Calculated properties

formula	space group	case	theory	thermoelectric power at room temperature and a carrier density of 1e+18 cm⁻³ [uV/K]	thermoelectric power at room temperature and a carrier density of 1e+19 cm⁻³ [uV/K]	thermoelectric power at room temperature and a carrier density of 1e+20 cm⁻³ [uV/K]	thermoelectric power at room temperature and a carrier density of 1e+21 cm⁻³ [uV/K]
monoclinic lanthanum yttrium scandium oxide La3YSc4O12	Pm, no. 6	conduction electrons	HSE06+SOC	-570	-372	-185	-57